Task: estimate the DFT-r2SCAN result for SrZnIrO5 (C2/c, no. 15).
Answer: principal EFG component V_zz at the Sr site 10.9 ×10²¹ V/m², asymmetry parameter of the electric field gradient at Sr 0.46, Sr quadrupolar coupling magnitude 80.1 MHz, frequency of the uppermost Sr NQR line 13.1 MHz, principal EFG component V_zz at the Zn site 3.97 ×10²¹ V/m² and asymmetry parameter of the electric field gradient at Zn 0.17

Q: What does DFT-r2SCAN give for BaGaTeO6 (P-31c)?
A: The principal EFG component V_zz at the Ba site is -9.93 ×10²¹ V/m², the asymmetry parameter of the electric field gradient at Ba is 0.00, the Ba quadrupolar coupling magnitude is 56.7 MHz, the frequency of the uppermost Ba NQR line is 28.3 MHz, the principal EFG component V_zz at the Ga site is 1.32 ×10²¹ V/m² and the asymmetry parameter of the electric field gradient at Ga is 0.00.

Q: What does r2SCAN+rVV10 give for Li3TlTiSe4 (P-43m)?
A: The principal EFG component V_zz at the Li site is -0.059 ×10²¹ V/m², the asymmetry parameter of the electric field gradient at Li is 0.00, the Li quadrupolar coupling magnitude is 0.057 MHz, the frequency of the uppermost Li NQR line is 0.029 MHz, the principal EFG component V_zz at the Tl site is 0.00 ×10²¹ V/m² and the principal EFG component V_zz at the Ti site is 0.00 ×10²¹ V/m².

Task: estimate the DFT-r2SCAN result for Ti2PtGa (P4/mmm, no. 123).
Answer: principal EFG component V_zz at the Ti site -1.90 ×10²¹ V/m², asymmetry parameter of the electric field gradient at Ti 0.00, Ti quadrupolar coupling magnitude 11.3 MHz, frequency of the uppermost Ti NQR line 2.43 MHz, principal EFG component V_zz at the Ga site -0.35 ×10²¹ V/m² and asymmetry parameter of the electric field gradient at Ga 0.00

Q: What does DFT-r2SCAN give for LaFeRhSi2 (I-4m2, no. 119)?
A: The principal EFG component V_zz at the Rh site is 0.65 ×10²¹ V/m², the asymmetry parameter of the electric field gradient at Rh is 0.49, the principal EFG component V_zz at the Si site is 3.06 ×10²¹ V/m² and the asymmetry parameter of the electric field gradient at Si is 0.40.

Task: estimate the DFT-r2SCAN result for Sr3Ca2Pt2 (C2/c, no. 15).
Answer: principal EFG component V_zz at the Ca site -3.14 ×10²¹ V/m², asymmetry parameter of the electric field gradient at Ca 0.41, Ca quadrupolar coupling magnitude 3.10 MHz and frequency of the uppermost Ca NQR line 0.653 MHz

Q: What does DFT-r2SCAN give for TlYZnS3 (Cmcm, no. 63)?
A: The principal EFG component V_zz at the Tl site is 2.87 ×10²¹ V/m², the asymmetry parameter of the electric field gradient at Tl is 0.34, the principal EFG component V_zz at the Y site is 4.31 ×10²¹ V/m², the asymmetry parameter of the electric field gradient at Y is 0.32, the principal EFG component V_zz at the Zn site is -4.29 ×10²¹ V/m² and the asymmetry parameter of the electric field gradient at Zn is 0.10.

Task: estimate the r2SCAN+rVV10 result for Pd3V2S8 (P-3m1, no. 164).
Answer: principal EFG component V_zz at the V site -3.24 ×10²¹ V/m², asymmetry parameter of the electric field gradient at V 0.00, V quadrupolar coupling magnitude 4.07 MHz and frequency of the uppermost V NQR line 0.873 MHz

Q: What does DFT-r2SCAN give for Mg2Ag4Ga5 (Immm)?
A: The principal EFG component V_zz at the Mg site is 1.19 ×10²¹ V/m², the asymmetry parameter of the electric field gradient at Mg is 0.09, the Mg quadrupolar coupling magnitude is 5.72 MHz, the frequency of the uppermost Mg NQR line is 1.71 MHz, the principal EFG component V_zz at the Ag site is 2.61 ×10²¹ V/m² and the asymmetry parameter of the electric field gradient at Ag is 0.76.

Task: estimate the r2SCAN+rVV10 result for LiTl2LuBr6 (P2_1/c, no. 14).
Answer: principal EFG component V_zz at the Li site -0.009 ×10²¹ V/m², asymmetry parameter of the electric field gradient at Li 0.25, Li quadrupolar coupling magnitude 0.0086 MHz, frequency of the uppermost Li NQR line 0.0043 MHz, principal EFG component V_zz at the Tl site -3.72 ×10²¹ V/m² and asymmetry parameter of the electric field gradient at Tl 0.63

Task: estimate the DFT-r2SCAN result for Ca2CoNi2As3 (Immm, no. 71).
Answer: principal EFG component V_zz at the Co site -2.86 ×10²¹ V/m², asymmetry parameter of the electric field gradient at Co 0.13, Co quadrupolar coupling magnitude 29.0 MHz and frequency of the uppermost Co NQR line 6.21 MHz

Q: What does r2SCAN+U+rVV10 give for K2SrMnCl6 (P2_1/c, no. 14)?
A: The principal EFG component V_zz at the K site is -0.91 ×10²¹ V/m², the asymmetry parameter of the electric field gradient at K is 0.39, the K quadrupolar coupling magnitude is 1.32 MHz, the frequency of the uppermost K NQR line is 0.677 MHz, the principal EFG component V_zz at the Sr site is 0.58 ×10²¹ V/m² and the asymmetry parameter of the electric field gradient at Sr is 0.80.

Q: What does DFT-r2SCAN give for Ba3Rh(BO3)3 (R-3, no. 148)?
A: The principal EFG component V_zz at the Ba site is -10.6 ×10²¹ V/m², the asymmetry parameter of the electric field gradient at Ba is 0.28, the Ba quadrupolar coupling magnitude is 60.7 MHz, the frequency of the uppermost Ba NQR line is 30.7 MHz, the principal EFG component V_zz at the B site is 2.72 ×10²¹ V/m² and the asymmetry parameter of the electric field gradient at B is 0.16.

Task: estimate the DFT-r2SCAN result for Y2ScGe2 (P4/mbm, no. 127).
Answer: principal EFG component V_zz at the Ge site 10.3 ×10²¹ V/m², asymmetry parameter of the electric field gradient at Ge 0.01, Ge quadrupolar coupling magnitude 49.0 MHz and frequency of the uppermost Ge NQR line 8.16 MHz

Q: What does r2SCAN+rVV10 give for PbZrO3 (R-3, no. 148)?
A: The principal EFG component V_zz at the O site is 3.64 ×10²¹ V/m², the asymmetry parameter of the electric field gradient at O is 0.24, the O quadrupolar coupling magnitude is 2.25 MHz and the frequency of the uppermost O NQR line is 0.669 MHz.

Q: What does DFT-r2SCAN give for Ti2Ni2In (P4/mbm, no. 127)?
A: The principal EFG component V_zz at the Ti site is 3.53 ×10²¹ V/m², the asymmetry parameter of the electric field gradient at Ti is 0.43, the Ti quadrupolar coupling magnitude is 21.1 MHz, the frequency of the uppermost Ti NQR line is 4.43 MHz, the principal EFG component V_zz at the Ni site is -3.31 ×10²¹ V/m² and the asymmetry parameter of the electric field gradient at Ni is 0.88.

Q: What does r2SCAN+rVV10 give for boyleite (ZnSO4·4H2O)?
A: The principal EFG component V_zz at the Zn site is -1.06 ×10²¹ V/m², the asymmetry parameter of the electric field gradient at Zn is 0.89, the Zn quadrupolar coupling magnitude is 3.12 MHz, the frequency of the uppermost Zn NQR line is 0.841 MHz, the principal EFG component V_zz at the S site is -1.07 ×10²¹ V/m² and the asymmetry parameter of the electric field gradient at S is 0.71.

Task: estimate the DFT-r2SCAN result for PTe2O7 (Pca21).
Answer: principal EFG component V_zz at the P site 1.50 ×10²¹ V/m² and asymmetry parameter of the electric field gradient at P 0.79

Task: estimate the DFT-r2SCAN result for CrAu4 (I4/m, no. 87).
Answer: principal EFG component V_zz at the Cr site -0.22 ×10²¹ V/m², asymmetry parameter of the electric field gradient at Cr 0.00, Cr quadrupolar coupling magnitude 0.813 MHz and frequency of the uppermost Cr NQR line 0.406 MHz

Task: estimate the r2SCAN+rVV10 result for RuBi4I2 (I4/m, no. 87).
Answer: principal EFG component V_zz at the Ru site -3.27 ×10²¹ V/m², asymmetry parameter of the electric field gradient at Ru 0.00, Ru quadrupolar coupling magnitude 36.3 MHz, frequency of the uppermost Ru NQR line 10.9 MHz, principal EFG component V_zz at the I site 33.1 ×10²¹ V/m² and asymmetry parameter of the electric field gradient at I 0.60

Task: estimate the DFT-r2SCAN result for Fe3Ge (Pm-3n, no. 223).
Answer: principal EFG component V_zz at the Fe site -6.51 ×10²¹ V/m², asymmetry parameter of the electric field gradient at Fe 0.00 and principal EFG component V_zz at the Ge site 0.00 ×10²¹ V/m²

Q: What does r2SCAN+rVV10 give for Ca3GaSb3 (Pnma, no. 62)?
A: The principal EFG component V_zz at the Ga site is -0.90 ×10²¹ V/m², the asymmetry parameter of the electric field gradient at Ga is 0.81, the Ga quadrupolar coupling magnitude is 3.74 MHz and the frequency of the uppermost Ga NQR line is 2.06 MHz.

Q: What does r2SCAN+rVV10 give for CdInAsS (R3m, no. 160)?
A: The principal EFG component V_zz at the As site is -2.87 ×10²¹ V/m², the asymmetry parameter of the electric field gradient at As is 0.00, the As quadrupolar coupling magnitude is 21.6 MHz, the frequency of the uppermost As NQR line is 10.8 MHz, the principal EFG component V_zz at the S site is 1.61 ×10²¹ V/m² and the asymmetry parameter of the electric field gradient at S is 0.00.

Q: What does DFT-r2SCAN give for LaMg4Ga2 (Cmmm, no. 65)?
A: The principal EFG component V_zz at the La site is 6.22 ×10²¹ V/m², the asymmetry parameter of the electric field gradient at La is 0.06, the La quadrupolar coupling magnitude is 31.0 MHz, the frequency of the uppermost La NQR line is 6.63 MHz, the principal EFG component V_zz at the Ga site is 2.55 ×10²¹ V/m² and the asymmetry parameter of the electric field gradient at Ga is 0.28.

Task: estimate the DFT-r2SCAN result for Sr2CoPdN (P4/mmm, no. 123).
Answer: principal EFG component V_zz at the Sr site -10.7 ×10²¹ V/m², asymmetry parameter of the electric field gradient at Sr 0.67, Sr quadrupolar coupling magnitude 78.6 MHz, frequency of the uppermost Sr NQR line 12.6 MHz, principal EFG component V_zz at the Co site 0.06 ×10²¹ V/m² and asymmetry parameter of the electric field gradient at Co 0.69

Q: What does DFT-r2SCAN give for A15 V3Pd?
A: The principal EFG component V_zz at the V site is 1.23 ×10²¹ V/m², the asymmetry parameter of the electric field gradient at V is 0.04, the V quadrupolar coupling magnitude is 1.55 MHz and the frequency of the uppermost V NQR line is 0.332 MHz.

Q: What does r2SCAN+rVV10 give for CsRbTlBr3 (P2_1/m, no. 11)?
A: The principal EFG component V_zz at the Cs site is -1.06 ×10²¹ V/m², the asymmetry parameter of the electric field gradient at Cs is 0.94, the Cs quadrupolar coupling magnitude is 0.088 MHz, the frequency of the uppermost Cs NQR line is 0.017 MHz, the principal EFG component V_zz at the Rb site is -2.23 ×10²¹ V/m² and the asymmetry parameter of the electric field gradient at Rb is 0.08.

Q: What does DFT-r2SCAN give for Cu3PSe2S2 (Pmn2_1, no. 31)?
A: The principal EFG component V_zz at the P site is -0.80 ×10²¹ V/m², the asymmetry parameter of the electric field gradient at P is 0.24, the principal EFG component V_zz at the S site is 17.2 ×10²¹ V/m², the asymmetry parameter of the electric field gradient at S is 0.04, the S quadrupolar coupling magnitude is 28.8 MHz and the frequency of the uppermost S NQR line is 14.4 MHz.

Task: estimate the DFT-r2SCAN result for LaRuSn2 (P21/m).
Answer: principal EFG component V_zz at the La site 6.32 ×10²¹ V/m², asymmetry parameter of the electric field gradient at La 0.68, La quadrupolar coupling magnitude 31.5 MHz, frequency of the uppermost La NQR line 6.42 MHz, principal EFG component V_zz at the Ru site -5.59 ×10²¹ V/m² and asymmetry parameter of the electric field gradient at Ru 0.45

Task: estimate the DFT-r2SCAN result for VFe3Si4 (R3, no. 146).
Answer: principal EFG component V_zz at the V site -1.12 ×10²¹ V/m², asymmetry parameter of the electric field gradient at V 0.59, V quadrupolar coupling magnitude 1.41 MHz, frequency of the uppermost V NQR line 0.291 MHz, principal EFG component V_zz at the Fe site -1.42 ×10²¹ V/m² and asymmetry parameter of the electric field gradient at Fe 0.47

Task: estimate the r2SCAN+rVV10 result for Ba4Se2BrCl (P2/m, no. 10).
Answer: principal EFG component V_zz at the Br site -2.00 ×10²¹ V/m², asymmetry parameter of the electric field gradient at Br 0.28, Br quadrupolar coupling magnitude 15.0 MHz, frequency of the uppermost Br NQR line 7.58 MHz, principal EFG component V_zz at the Cl site -0.65 ×10²¹ V/m² and asymmetry parameter of the electric field gradient at Cl 0.35

Q: What does DFT-r2SCAN give for TiS (P-6m2, no. 187)?
A: The principal EFG component V_zz at the Ti site is 0.42 ×10²¹ V/m², the asymmetry parameter of the electric field gradient at Ti is 0.00, the Ti quadrupolar coupling magnitude is 2.54 MHz, the frequency of the uppermost Ti NQR line is 0.543 MHz, the principal EFG component V_zz at the S site is 0.67 ×10²¹ V/m² and the asymmetry parameter of the electric field gradient at S is 0.00.